CaMg₃₀CoO₃₂ [P4/mmm] | r2SCAN+U | size of the Co NMR quadrupolar coupling C_Q: 108 MHz | highest ν_NQR(Co): 23.2 MHz
Cr₂TiO₅ [Cmcm] | r2SCAN+U | size of the Ti NMR quadrupolar coupling C_Q: 18.8 MHz | highest ν_NQR(Ti): 3.89 MHz
SrPdSb₂ [Cmcm] | r2SCAN+rVV10 | size of the Pd NMR quadrupolar coupling C_Q: 46.8 MHz | highest ν_NQR(Pd): 13.9 MHz
RbNaCo₂Cl₆ [C2/c] | r2SCAN+U+rVV10 | size of the Na NMR quadrupolar coupling C_Q: 3.16 MHz | highest ν_NQR(Na): 1.64 MHz | principal EFG component V_zz at the Co site: 5.75 ×10²¹ V/m² | EFG asymmetry parameter η at the Co site: 0.20 | size of the Co NMR quadrupolar coupling C_Q: 58.4 MHz | highest ν_NQR(Co): 12.5 MHz
(CNS₃Br)(AsF₆) [P-1] | r2SCAN+rVV10 | size of the Br NMR quadrupolar coupling C_Q: 651 MHz | highest ν_NQR(Br): 327 MHz
Ca₂ScNbO₆ [C2/m] | DFT-r2SCAN | size of the Sc NMR quadrupolar coupling C_Q: 6.91 MHz | highest ν_NQR(Sc): 1.44 MHz | principal EFG component V_zz at the Nb site: -2.09 ×10²¹ V/m² | EFG asymmetry parameter η at the Nb site: 0.59 | size of the Nb NMR quadrupolar coupling C_Q: 16.1 MHz | highest ν_NQR(Nb): 2.61 MHz
TiAsTe [Immm] | DFT-r2SCAN | size of the As NMR quadrupolar coupling C_Q: 154 MHz | highest ν_NQR(As): 77.4 MHz | principal EFG component V_zz at the Te site: -9.96 ×10²¹ V/m² | EFG asymmetry parameter η at the Te site: 0.81
SrCu₂Au₃ [P6/mmm] | DFT-r2SCAN | size of the Cu NMR quadrupolar coupling C_Q: 19.4 MHz | highest ν_NQR(Cu): 9.68 MHz
Ta₂NbMo₅ [I4/mmm] | DFT-r2SCAN | size of the Nb NMR quadrupolar coupling C_Q: 14.0 MHz | highest ν_NQR(Nb): 2.33 MHz
KZnAsTe₃ [P2₁/m] | r2SCAN+rVV10 | size of the Zn NMR quadrupolar coupling C_Q: 3.02 MHz | highest ν_NQR(Zn): 0.875 MHz | principal EFG component V_zz at the As site: -5.96 ×10²¹ V/m² | EFG asymmetry parameter η at the As site: 0.17 | size of the As NMR quadrupolar coupling C_Q: 44.8 MHz | highest ν_NQR(As): 22.5 MHz
ZrGe₂O₆ [C2/c] | DFT-r2SCAN | size of the Ge NMR quadrupolar coupling C_Q: 22.2 MHz | highest ν_NQR(Ge): 3.66 MHz
Mg₂Rh₅Ge [Pbam] | DFT-r2SCAN | size of the Ge NMR quadrupolar coupling C_Q: 18.4 MHz | highest ν_NQR(Ge): 3.03 MHz
HfZr2Ni4Bi2Sb2 [I-42m] | DFT-r2SCAN | size of the Zr NMR quadrupolar coupling C_Q: 2.92 MHz | highest ν_NQR(Zr): 0.877 MHz | principal EFG component V_zz at the Ni site: -3.06 ×10²¹ V/m² | EFG asymmetry parameter η at the Ni site: 0.31 | size of the Ni NMR quadrupolar coupling C_Q: 12.0 MHz | highest ν_NQR(Ni): 6.09 MHz
LiBa₂CuAs₂ [P-6m2] | r2SCAN+rVV10 | size of the Ba NMR quadrupolar coupling C_Q: 31.8 MHz | highest ν_NQR(Ba): 15.9 MHz | principal EFG component V_zz at the Cu site: 9.77 ×10²¹ V/m² | EFG asymmetry parameter η at the Cu site: 0.00 | size of the Cu NMR quadrupolar coupling C_Q: 52.0 MHz | highest ν_NQR(Cu): 26.0 MHz
Ba₅As₂OS [Cmc2₁] | r2SCAN+rVV10 | size of the S NMR quadrupolar coupling C_Q: 0.869 MHz | highest ν_NQR(S): 0.481 MHz
LaZrCu₁₀ [Pmmm] | DFT-r2SCAN | size of the Zr NMR quadrupolar coupling C_Q: 25.5 MHz | highest ν_NQR(Zr): 7.37 MHz
V2Rh3Zn [P4/mmm] | DFT-r2SCAN | size of the Zn NMR quadrupolar coupling C_Q: 1.11 MHz | highest ν_NQR(Zn): 0.332 MHz
LiTl2SbS4 [I-4] | r2SCAN+rVV10 | size of the Sb NMR quadrupolar coupling C_Q: 30.9 MHz | highest ν_NQR(Sb): 9.26 MHz | principal EFG component V_zz at the S site: 18.2 ×10²¹ V/m² | EFG asymmetry parameter η at the S site: 0.10 | size of the S NMR quadrupolar coupling C_Q: 30.5 MHz | highest ν_NQR(S): 15.3 MHz
KCuPdO₂ [Imma] | DFT-r2SCAN | size of the Cu NMR quadrupolar coupling C_Q: 49.3 MHz | highest ν_NQR(Cu): 25.4 MHz | principal EFG component V_zz at the O site: -6.85 ×10²¹ V/m² | EFG asymmetry parameter η at the O site: 0.03 | size of the O NMR quadrupolar coupling C_Q: 4.24 MHz | highest ν_NQR(O): 1.27 MHz
BaGaB4O8(OH)·H2O [P-1] | DFT-r2SCAN | size of the Ga NMR quadrupolar coupling C_Q: 9.14 MHz | highest ν_NQR(Ga): 4.69 MHz
La₃Ni₃Bi₄ [I-43d] | DFT-r2SCAN | size of the Ni NMR quadrupolar coupling C_Q: 2.09 MHz | highest ν_NQR(Ni): 1.04 MHz | principal EFG component V_zz at the Bi site: -12.8 ×10²¹ V/m² | EFG asymmetry parameter η at the Bi site: 0.00 | size of the Bi NMR quadrupolar coupling C_Q: 130 MHz | highest ν_NQR(Bi): 21.7 MHz
TiMo₄Al [C2/m] | DFT-r2SCAN | size of the Al NMR quadrupolar coupling C_Q: 3.39 MHz | highest ν_NQR(Al): 0.934 MHz
K₂CrH₅ [P4/mmm] | DFT-r2SCAN | size of the Cr NMR quadrupolar coupling C_Q: 32.3 MHz | highest ν_NQR(Cr): 16.2 MHz
Hf₃Zr₂Pt₃ [P6₃/mcm] | DFT-r2SCAN | size of the Hf NMR quadrupolar coupling C_Q: 1240 MHz | principal EFG component V_zz at the Zr site: 16.1 ×10²¹ V/m² | EFG asymmetry parameter η at the Zr site: 0.00